| Formula | Space group | Functional | K$_{0}$ [GPa] |
|---|---|---|---|
| SrPtSb-type BaPtAs | - | r²SCAN+rVV10 | 78 |
| B2 NiGa | Pm$\bar{3}$m, cubic | PBE | 152 |